DFT-r2SCAN gives the Zr5N2 (201) surface (C2/c, No. 15) a specific surface energy of 2.1 J/m2. r2SCANh gives ZrSnO3 (R-3) a theoretical minimum direct band gap of 4.05 eV and a crystal density of 4.71 g/cm3. a dielectric-dependent hybrid with spin–orbit coupling predicts that the interface of YInxLu1−xO3 (x = 0.25) with SrTiO3 (substrate: KTaO3(001)) has a valence band offset (first layer relative to the second layer) of -0.112 eV, a theoretical energy gap of the first layer of 5.925 eV and a theoretical energy gap of the second layer of 3.371 eV. DFT-r2SCAN predicts that BaGeTeO6 (P-6c2, No. 188) (at 300 kelvin) has a heat-carrier mean free path (median) of 36 nm, a median group speed of heat-conducting phonon modes of 2.7 km s⁻¹ and a median relaxation time τ of the heat carriers of 16 ps. r2SCAN+rVV10 gives Mg2CdBi2 (P21/m) a shear modulus μ of 17 GPa and a Young's modulus of 44 GPa. r2SCAN with spin–orbit coupling predicts that Cu4Pd5Mn (P4/mmm, No. 123) has a magnetocrystalline anisotropy coefficient of -0.091 MJ/m³. r2SCAN+rVV10 predicts that AlScAg2Se4 (Pmn21, No. 31) (at 300 kelvin) has an a-axis lattice thermal conductivity of a single 100 nm grain of 0.46 W/(m K), a lattice thermal conductivity along the b axis within a single 100 nm grain of 0.26 W/(m K) and a lattice contribution to the thermal conductivity along c within one grain of size 100 nm of 0.38 W/(m K). r2SCAN+rVV10 gives RbLuS2(10-14) on a Ge(110) substrate a work of interfacial separation of 0.615 J/m2, a shortest film–substrate distance of 2.43 Å and an interface dipole Δ of -1.64 eV. DFT-HSE06 gives W2V (I4/mmm, No. 139) ([001], [110] shear strain component = +3%) a wavenumber of the lowest-lying optical phonon at the Brillouin zone centre (negative if imaginary) of 161.5 cm⁻¹. r2SCAN with HSE06 band edges gives a N-for-Se substitution in BiAg2SbSe4 (Imma, No. 74) (Wyckoff site 8h, x = 0, y = 0.0, z = 0.25) a (0/-1) defect level above the top of the valence band of 0.00 eV and a (0/-1) defect level below the bottom of the conduction band of 0.66 eV. DFT-r2SCAN gives LaScMoO6 (P312) a La 5d orbital occupancy per atom of 1.0, a mean energy of the filled lanthanum 5d states measured from the valence band edge of -2.48 eV, a La 4f orbital occupancy per atom of 0.2, a mean energy of the filled lanthanum 4f states measured from the valence band edge of -1.38 eV, a Sc 3d orbital occupancy per atom of 1.2 and a mean energy of the filled scandium 3d states measured from the valence band edge of -2.32 eV. DFT-PBEsol gives In2CoZr3Sc3 (P-62m, No. 189) a formation energy per atom of -0.4 eV per atom.